{"formula": "monoclinic Mo5Ru", "sg": "#12", "xc": "r2SCAN", "density ρ [g/cm3]": 10.38, "⟨d_NN⟩ [Å]": 2.643, "lattice parameter along the a axis [Å]": 9.346, "unit cell dimension b [Å]": 2.735, "c [Å]": 8.300, "conventional unit cell angle β [degrees]": 118.8}
{"formula": "tetragonal MgCdZn2Se4", "sg": "#121", "xc": "r2SCAN", "density ρ [g/cm3]": 4.835, "⟨d_NN⟩ [Å]": 2.504, "lattice parameter along the a axis [Å]": 5.823, "c [Å]": 11.82, "average distance from Se to its 4 nearest neighbors [Å]": 2.536}
{"formula": "BiAlSe2F4", "sg": "C2/m", "xc": "r2SCAN+rVV10", "density ρ [g/cm3]": 5.60, "energy above the lowest-energy combination of other phases [meV per atom]": 96, "cohesive energy [eV per atom]": 4.30, "DOS at the Fermi level [per eV per atom]": 0.05}
{"formula": "NiAs-type TiSb", "xc": "revTPSS", "density ρ [g/cm3]": 6.46, "DOS at the Fermi level [per eV per atom]": 0.91}
{"formula": "Mo4RhB4", "sg": "C2/m", "xc": "r2SCAN", "density ρ [g/cm3]": 9.09, "energy above the lowest-energy combination of other phases [meV per atom]": 27, "cohesive energy [eV per atom]": 6.32, "DOS at the Fermi level [per eV per atom]": 0.42}
{"formula": "orthorhombic Er11Co4Al9", "sg": "#65", "xc": "r2SCAN", "density ρ [g/cm3]": 7.76, "energy above the lowest-energy combination of other phases [meV per atom]": 11, "DOS at the Fermi level [per eV per atom]": 0.47}
{"formula": "orthorhombic Fe5B2", "sg": "#65", "xc": "r2SCAN", "density ρ [g/cm3]": 7.34, "energy above the lowest-energy combination of other phases [meV per atom]": 21, "cohesive energy [eV per atom]": 5.29, "DOS at the Fermi level [per eV per atom]": 0.35}
{"formula": "tetragonal HgSiSb2", "sg": "#122", "xc": "r2SCAN", "density ρ [g/cm3]": 6.47, "energy above the lowest-energy combination of other phases [meV per atom]": 107, "cohesive energy [eV per atom]": 2.44, "DOS at the Fermi level [per eV per atom]": 0.00}